Simulation summary

| crystal | space group | experiment | theory | result |
|---|---|---|---|---|
| LaYSi2 | Amm2 | - | DFT-r2SCAN | shear modulus μ 51.8 GPa; Young's modulus 128 GPa; transverse contraction ratio 0.23; mass density 4.93 g/cm^3; inverse volume compressibility 79.2 GPa; universal anisotropy index A^U 0.41 |
| LuCoC | P4_2/mmc | - | DFT-PBEsol | shear modulus μ 72 GPa; Young's modulus 188 GPa |
| La2Rh2Bi | P4/mbm | - | DFT-r2SCAN | shear modulus μ 22.5 GPa; Young's modulus 62.1 GPa; transverse contraction ratio 0.38; mass density 9.62 g/cm^3; inverse volume compressibility 88.2 GPa; universal anisotropy index A^U 0.72 |
| BaUO4 (barium uranate) | Pbcm | density 7.56 g/cm³ (orthorhombic, 298 K) | DFT-r2SCAN | shear modulus μ 40.9 GPa; Young's modulus 108 GPa; transverse contraction ratio 0.32; mass density 7.49 g/cm^3; inverse volume compressibility 98.9 GPa; universal anisotropy index A^U 0.86 |
| Ba3Ti2MoO9 | C2/m | - | r²SCAN+U | shear modulus μ 105 GPa; Young's modulus 263 GPa; transverse contraction ratio 0.25; mass density 6.34 g/cm^3; inverse volume compressibility 176 GPa; universal anisotropy index A^U 0.03 |
| Ca4SiTe2 | I-42d | - | r²SCAN+rVV10 | shear modulus μ 25 GPa; Young's modulus 63 GPa |
| Ca2InBiAs | P21/m | - | r²SCAN+rVV10 | shear modulus μ 27.1 GPa; Young's modulus 68.4 GPa; transverse contraction ratio 0.26; mass density 5.67 g/cm^3; inverse volume compressibility 47.9 GPa; universal anisotropy index A^U 0.19 |
| Fe5IrSi2 | P-4m2 | - | DFT-r2SCAN | shear modulus μ 64 GPa |
| BiSnMoO6 | P42nm | - | r²SCAN+U | shear modulus μ 69.1 GPa; Young's modulus 183 GPa; transverse contraction ratio 0.32; mass density 7.26 g/cm^3; inverse volume compressibility 173 GPa; universal anisotropy index A^U 1.7 |
| Cu2In2SiS6 | Cc | Cu2In2SiS6 (monoclinic): density 4.2342 g/cm³ (X-ray density) | DFT-r2SCAN | shear modulus μ 28.1 GPa; Young's modulus 70.5 GPa; transverse contraction ratio 0.26; mass density 4.19 g/cm^3; inverse volume compressibility 48.0 GPa; universal anisotropy index A^U 0.13 |
| Cu4InAl | F-43m | - | DFT-r2SCAN | shear modulus μ 62.4 GPa; Young's modulus 162 GPa; transverse contraction ratio 0.30; mass density 8.01 g/cm^3; inverse volume compressibility 132 GPa; universal anisotropy index A^U 0.08 |
| Cs2Mn(SO4)F3 | P21/c | - | r²SCAN+U | shear modulus μ 12.4 GPa; Young's modulus 32.7 GPa; transverse contraction ratio 0.31; mass density 3.94 g/cm^3; inverse volume compressibility 29.1 GPa; universal anisotropy index A^U 0.38 |
| K2S5 (potassium pentasulfide) | P2_12_12_1 | density 2.13 g/cm³ | r²SCAN+rVV10 | shear modulus μ 9.4 GPa; Young's modulus 23.9 GPa; transverse contraction ratio 0.28; mass density 2.23 g/cm^3; inverse volume compressibility 17.9 GPa; universal anisotropy index A^U 0.10 |
| Ag2GeSeS2 | Cc | - | DFT-r2SCAN | shear modulus μ 14 GPa; Young's modulus 38 GPa |
| Zr4NbC4 | I4/m | - | DFT-r2SCAN | shear modulus μ 129 GPa; Young's modulus 317 GPa; transverse contraction ratio 0.23; mass density 6.62 g/cm^3; inverse volume compressibility 198 GPa; universal anisotropy index A^U 0.11 |
| Lu2(CN2)3 | C2/m | - | DFT-r2SCAN | shear modulus μ 23 GPa; Young's modulus 63 GPa |